r2SCAN meta-GGA run on Cr3NiP4 in Pm finished: hull distance = 54 meV per atom, atomization energy per atom = 4.08 eV per atom, electronic density of states at the Fermi level N(EF) = 0.40 per eV per atom, γ_band = 7.44 mJ/(mol K²), ρ = 5.55 g/cm³
r2SCAN+rVV10 run on Np2AuSb4 (neptunium gold antimonide) in P-4m2 finished: hull distance = 0.0 meV per atom, atomization energy per atom = 4.20 eV per atom, electronic density of states at the Fermi level N(EF) = 0.59 per eV per atom, γ_band = 9.73 mJ/(mol K²), ρ = 10.25 g/cm³, ΔEf with SOC = -0.620 eV per atom
r2SCAN meta-GGA run on La-Co-Cu-Al compound LaCoCuAl5 in Imm2 finished: hull distance = 24 meV per atom, atomization energy per atom = 4.27 eV per atom, electronic density of states at the Fermi level N(EF) = 0.37 per eV per atom, γ_band = 6.88 mJ/(mol K²), ρ = 4.78 g/cm³
r2SCAN meta-GGA run on Ba6PdAu2 in Pnnm finished: hull distance = 0.0 meV per atom, atomization energy per atom = 3.11 eV per atom, electronic density of states at the Fermi level N(EF) = 0.63 per eV per atom, γ_band = 13.41 mJ/(mol K²), ρ = 5.09 g/cm³, ΔEf with SOC = -0.527 eV per atom
r2SCAN meta-GGA run on Sc3HfZn8 in P3m1 finished: hull distance = 29 meV per atom, atomization energy per atom = 2.87 eV per atom, electronic density of states at the Fermi level N(EF) = 0.59 per eV per atom, γ_band = 16.8 mJ/(mol K²), ρ = 7.05 g/cm³, ΔEf with SOC = -0.348 eV per atom
r2SCAN meta-GGA run on Ru4Al3P in Pmmm finished: hull distance = 10 meV per atom, atomization energy per atom = 5.62 eV per atom, electronic density of states at the Fermi level N(EF) = 0.44 per eV per atom, γ_band = 8.32 mJ/(mol K²), ρ = 8.30 g/cm³
r2SCAN meta-GGA run on Y-Mg-Sn compound Y3Mg2Sn in P-3m1 finished: hull distance = 64 meV per atom, atomization energy per atom = 3.56 eV per atom, electronic density of states at the Fermi level N(EF) = 0.56 per eV per atom, γ_band = 7.98 mJ/(mol K²), ρ = 4.49 g/cm³, ΔEf with SOC = -0.382 eV per atom
r2SCAN meta-GGA run on Y-Ga-Al compound Y3Ga12Al in P4/mmm finished: hull distance = 85 meV per atom, atomization energy per atom = 3.49 eV per atom, electronic density of states at the Fermi level N(EF) = 0.33 per eV per atom, γ_band = 12.5 mJ/(mol K²), ρ = 6.26 g/cm³
r2SCAN meta-GGA run on Mg-Ir-Cu compound Mg6Ir5Cu in Cmmm finished: hull distance = 72 meV per atom, atomization energy per atom = 4.44 eV per atom, electronic density of states at the Fermi level N(EF) = 0.47 per eV per atom, γ_band = 13.3 mJ/(mol K²), ρ = 10.97 g/cm³, ΔEf with SOC = -0.271 eV per atom
r2SCAN meta-GGA run on Y-Co-Al compound YCo4Al8 in I4/mmm finished: hull distance = 47 meV per atom, atomization energy per atom = 4.45 eV per atom, electronic density of states at the Fermi level N(EF) = 0.37 per eV per atom, γ_band = 11.2 mJ/(mol K²), ρ = 4.90 g/cm³
r2SCAN meta-GGA run on ZrNbC2 (zirconium niobium carbide) in R-3m finished: hull distance = 0.0 meV per atom, atomization energy per atom = 7.68 eV per atom, electronic density of states at the Fermi level N(EF) = 0.31 per eV per atom, γ_band = 2.92 mJ/(mol K²), ρ = 7.16 g/cm³
r2SCAN meta-GGA run on La8Ge5Te in I-4 finished: hull distance = 20 meV per atom, atomization energy per atom = 4.86 eV per atom, electronic density of states at the Fermi level N(EF) = 0.78 per eV per atom, γ_band = 25.8 mJ/(mol K²), ρ = 6.33 g/cm³, ΔEf with SOC = -1.068 eV per atom
r2SCAN meta-GGA run on Y3Fe2Ge3 (yttrium iron germanide) in Cmcm finished: hull distance = 77 meV per atom, atomization energy per atom = 4.82 eV per atom, electronic density of states at the Fermi level N(EF) = 0.46 per eV per atom, γ_band = 8.72 mJ/(mol K²), ρ = 6.24 g/cm³
r2SCAN meta-GGA run on La5Al2Sb (lanthanum aluminum antimonide) in I4/mcm finished: hull distance = 27 meV per atom, atomization energy per atom = 4.29 eV per atom, electronic density of states at the Fermi level N(EF) = 0.85 per eV per atom, γ_band = 15.92 mJ/(mol K²), ρ = 5.71 g/cm³, ΔEf with SOC = -0.620 eV per atom
r2SCAN meta-GGA run on Sr-Rh-Sn compound Sr2Rh2Sn in C2/c finished: hull distance = 0.0 meV per atom, atomization energy per atom = 4.12 eV per atom, electronic density of states at the Fermi level N(EF) = 0.45 per eV per atom, γ_band = 5.35 mJ/(mol K²), ρ = 6.76 g/cm³, ΔEf with SOC = -0.573 eV per atom
r2SCAN meta-GGA run on Ca-Mg-Au compound CaMgAu in P4/nmm finished: hull distance = 26 meV per atom, atomization energy per atom = 3.06 eV per atom, electronic density of states at the Fermi level N(EF) = 0.55 per eV per atom, γ_band = 3.90 mJ/(mol K²), ρ = 6.04 g/cm³, ΔEf with SOC = -0.675 eV per atom
r2SCAN meta-GGA run on La-Au-In compound La2AuIn in P4/mmm finished: hull distance = 46 meV per atom, atomization energy per atom = 4.16 eV per atom, electronic density of states at the Fermi level N(EF) = 0.78 per eV per atom, γ_band = 7.40 mJ/(mol K²), ρ = 8.48 g/cm³, ΔEf with SOC = -0.744 eV per atom
r2SCAN meta-GGA run on Y5Ru19P12 in P-62m finished: hull distance = 0.0 meV per atom, atomization energy per atom = 5.96 eV per atom, electronic density of states at the Fermi level N(EF) = 0.42 per eV per atom, γ_band = 35.6 mJ/(mol K²), ρ = 8.54 g/cm³
r2SCAN meta-GGA run on Ba3MgSn2O9 (barium magnesium tin oxide) in P-3m1 finished: hull distance = 110 meV per atom, atomization energy per atom = 5.01 eV per atom, electronic density of states at the Fermi level N(EF) = 0.47 per eV per atom, γ_band = 16.5 mJ/(mol K²), ρ = 6.40 g/cm³, ΔEf with SOC = -2.343 eV per atom
r2SCAN meta-GGA run on Sc4BC4 in P4/mmm finished: hull distance = 59 meV per atom, atomization energy per atom = 6.46 eV per atom, electronic density of states at the Fermi level N(EF) = 0.41 per eV per atom, γ_band = 8.82 mJ/(mol K²), ρ = 3.55 g/cm³
r2SCAN meta-GGA run on half-Heusler PbAuHo (remark: 4f levels left out) finished: hull distance = 0.0 meV per atom, electronic density of states at the Fermi level N(EF) = 0.03 per eV per atom, γ_band = 0.24 mJ/(mol K²), ρ = 12.26 g/cm³, ΔEf with SOC = -0.821 eV per atom
r2SCAN meta-GGA run on CoCeSiN in P4/nmm finished: hull distance = 0.0 meV per atom, atomization energy per atom = 5.69 eV per atom, electronic density of states at the Fermi level N(EF) = 0.48 per eV per atom, γ_band = 4.56 mJ/(mol K²), ρ = 7.04 g/cm³
r2SCAN meta-GGA run on ZrCrAs2 (zirconium chromium arsenide) in P-3m1 finished: hull distance = 15 meV per atom, atomization energy per atom = 4.58 eV per atom, electronic density of states at the Fermi level N(EF) = 0.38 per eV per atom, γ_band = 3.56 mJ/(mol K²), ρ = 6.48 g/cm³
r2SCAN meta-GGA run on Zr2NiAsP in P63/mmc finished: hull distance = 0.0 meV per atom, atomization energy per atom = 5.76 eV per atom, electronic density of states at the Fermi level N(EF) = 0.17 per eV per atom, γ_band = 2.00 mJ/(mol K²), ρ = 6.89 g/cm³
r2SCAN meta-GGA run on Mg-Pt-Ag compound Mg2PtAg in Fm-3m finished: hull distance = 0.0 meV per atom, atomization energy per atom = 3.58 eV per atom, electronic density of states at the Fermi level N(EF) = 0.30 per eV per atom, γ_band = 2.84 mJ/(mol K²), ρ = 8.81 g/cm³, ΔEf with SOC = -0.560 eV per atom
r2SCAN meta-GGA run on Y-Ni-Ag compound Y2NiAg in P21/m finished: hull distance = 44 meV per atom, atomization energy per atom = 4.24 eV per atom, electronic density of states at the Fermi level N(EF) = 0.63 per eV per atom, γ_band = 5.92 mJ/(mol K²), ρ = 6.40 g/cm³
r2SCAN meta-GGA run on Fe3Al3Si2 (iron aluminum silicide) in P-1 finished: hull distance = 95 meV per atom, atomization energy per atom = 4.45 eV per atom, electronic density of states at the Fermi level N(EF) = 0.33 per eV per atom, γ_band = 6.16 mJ/(mol K²), ρ = 5.07 g/cm³
r2SCAN meta-GGA run on Cr-Mn compound CrMn2 in P63/mmc finished: hull distance = 193 meV per atom, atomization energy per atom = 3.12 eV per atom, electronic density of states at the Fermi level N(EF) = 0.59 per eV per atom, γ_band = 4.14 mJ/(mol K²), ρ = 6.20 g/cm³
r2SCAN meta-GGA run on GdTaSi (gadolinium tantalum silicide) in P4/nmm finished: hull distance = 0.0 meV per atom, atomization energy per atom = 6.21 eV per atom, electronic density of states at the Fermi level N(EF) = 0.25 per eV per atom, γ_band = 1.74 mJ/(mol K²), ρ = 9.64 g/cm³, ΔEf with SOC = -0.665 eV per atom
r2SCAN meta-GGA run on inverse spinel FeNi2S4 in Imma finished: hull distance = 33 meV per atom, atomization energy per atom = 4.17 eV per atom, electronic density of states at the Fermi level N(EF) = 0.37 per eV per atom, γ_band = 6.09 mJ/(mol K²), ρ = 4.86 g/cm³; vs measured: FeNi2S4 (violarite, Fd-3m): density 4.8 g/cm³
r2SCAN meta-GGA run on PdNiIO6 in P42nm finished: hull distance = 51 meV per atom, atomization energy per atom = 3.52 eV per atom, electronic density of states at the Fermi level N(EF) = 0.24 per eV per atom, γ_band = 5.22 mJ/(mol K²), ρ = 6.50 g/cm³, ΔEf with SOC = -0.504 eV per atom
r2SCAN meta-GGA run on Sc3AgS in Pnma finished: hull distance = 27 meV per atom, atomization energy per atom = 4.53 eV per atom, electronic density of states at the Fermi level N(EF) = 0.58 per eV per atom, γ_band = 6.85 mJ/(mol K²), ρ = 4.44 g/cm³